Q: What does r2SCAN+rVV10 give for GaTeSe2 (Pm)?
A: The elastic tensor component C44 is 12.5 GPa, the elastic tensor component C55 is 14.9 GPa, the elastic tensor component C66 is 7.0 GPa, the elastic tensor component C15 is 3.8 GPa, the elastic tensor component C25 is 2.7 GPa and the elastic tensor component C35 is 2.2 GPa.